Calculated properties

## VAsO4 in No. 109
r²SCAN results
net magnetic moment: 0.00 μB per formula unit

## Ba2OsH6 in No. 225
PBE results
net magnetic moment: 0.00 μB per formula unit

## NbSi2N4 in No. 194
r²SCAN results
net magnetic moment: 0.00 μB per formula unit

## Na3Mo4O12 in No. 204
r²SCAN results
net magnetic moment: 0.00 μB per formula unit

## CrAs in P63/mmc
r²SCAN results
net magnetic moment: 0.00 μB per formula unit

## ErNi2Al in No. 194
r²SCAN results
remark: 4f moments left out
net magnetic moment: 0.00 μB per formula unit

## Na5MgSnSb in No. 187
r2SCAN+rVV10 results
net magnetic moment: 0.00 μB per formula unit

## TiFe14Ga in Cmmm
r²SCAN results
net magnetic moment: 34.11 μB per formula unit

## Mn2Fe3Ga3 in Cmmm
r²SCAN results
net magnetic moment: 12.98 μB per formula unit

## Zr12Co5Bi in Immm
r²SCAN results
net magnetic moment: 3.97 μB per formula unit

## ZnNi3O4 in No. 221
r2SCAN+U results
net magnetic moment: 0.00 μB per formula unit

## Fe5Co3 in Im-3m
PBEsol results
net magnetic moment: 18.33 μB per formula unit

## SiS2 in No. 160
rev-vdW-DF2 results
net magnetic moment: 0.00 μB per formula unit

## K3Na3VBr8 in No. 166
r2SCAN+U+rVV10 results
net magnetic moment: 3.0 μB per formula unit

## Sb2As2Te3 in R-3m
r2SCAN+D4 results
net magnetic moment: 0.00 μB per formula unit

## HfW2O8 in P-3m1
rev-vdW-DF2 results
net magnetic moment: 0.00 μB per formula unit